First-principles data

r2SCAN+U predicts that NiSbF5 (P-1) has a Ni root mean square displacement (1D RMSD) at 0 K of 0.043 Å, a Sb root mean square displacement (1D RMSD) at 0 K of 0.041 Å and a F root mean square displacement (1D RMSD) at 0 K of 0.067 Å.

DFT (r2SCAN) predicts that VWRh6 intermetallic (P4/mmm) has an unscreened plasma energy of the conduction electrons of 5.60 eV, a lowest bulk plasmon energy of 9.65 eV, a fraction of incident sunlight absorbed by an opaque specimen of 30 %, a visible transmittance T_vis at a film thickness of 10 nm of 6 %, a spectral width of the hyperbolic regime of 0.00 eV and an avg. Im ε_inter for λ from 800 to 2500 nm of 60.

DFT (r2SCAN) predicts that Ta6Mo intermetallic (I4/mmm) (at 1.5 GPa) has a volume of 17.6 Å3/atom.

r2SCAN + spin-orbit coupling predicts that the iron tungsten oxide Fe2WO6 (Pnnm) has a magnetocrystalline anisotropy constant of 0.43 MJ/m³ and a MAE of 0.14 meV per magnetic atom.